According to DFT-r2SCAN, CoNiIr [C2/m] has an energy above hull (E_hull) of 59 meV atom⁻¹, a cohesion energy of 5.46 eV/atom, a N(EF) of 0.96 per eV per atom, a γ_band of 6.81 mJ/(mol K²), a D_calc of 14.14 g cm⁻³ and a ΔHf (incl. SOC) of 0.032 eV/atom.
At the DFT-r2SCAN level, SrNiRuP₂ [No. 119] shows an energy above hull (E_hull) of 44 meV atom⁻¹, a cohesion energy of 4.82 eV/atom, a N(EF) of 0.56 per eV per atom, a γ_band of 6.55 mJ/(mol K²) and a D_calc of 5.80 g cm⁻³.
According to DFT-r2SCAN, Bi₂NiO₆ [No. 136] has an energy above hull (E_hull) of 56 meV atom⁻¹, a cohesion energy of 3.89 eV/atom, a N(EF) of 0.13 per eV per atom, a γ_band of 2.88 mJ/(mol K²), a D_calc of 8.42 g cm⁻³ and a ΔHf (incl. SOC) of -0.871 eV/atom.
According to DFT-r2SCAN, CaPdGa₃ [No. 63] has an energy above hull (E_hull) of 0.0 meV atom⁻¹, a cohesion energy of 3.59 eV/atom, a N(EF) of 0.24 per eV per atom, a γ_band of 2.90 mJ/(mol K²) and a D_calc of 6.22 g cm⁻³.
According to DFT-r2SCAN, Ca4PdPt [P4/mmm] has an energy above hull (E_hull) of 46 meV atom⁻¹, a cohesion energy of 3.66 eV/atom, a N(EF) of 0.28 per eV per atom, a γ_band of 3.96 mJ/(mol K²), a D_calc of 4.51 g cm⁻³ and a ΔHf (incl. SOC) of -0.625 eV/atom.
At the DFT-r2SCAN level, ScCoIn₂ [No. 63] shows an energy above hull (E_hull) of 87 meV atom⁻¹, a cohesion energy of 3.65 eV/atom, a N(EF) of 0.34 per eV per atom, a γ_band of 3.24 mJ/(mol K²) and a D_calc of 7.26 g cm⁻³.
According to DFT-r2SCAN, CuAg₉Au₂ [No. 2] has an energy above hull (E_hull) of 38 meV atom⁻¹, a cohesion energy of 3.05 eV/atom, a N(EF) of 0.26 per eV per atom, a γ_band of 7.2 mJ/(mol K²), a D_calc of 11.71 g cm⁻³ and a ΔHf (incl. SOC) of -0.003 eV/atom.
According to DFT-r2SCAN, Mn₄GaC₂ [No. 63] has an energy above hull (E_hull) of 51 meV atom⁻¹, a cohesion energy of 4.51 eV/atom, a N(EF) of 0.38 per eV per atom, a γ_band of 6.30 mJ/(mol K²) and a D_calc of 6.82 g cm⁻³.